First-principles data

At the vdW-DF2 level, rutile-type FeF2 shows a theoretical band gap of 0.58 eV.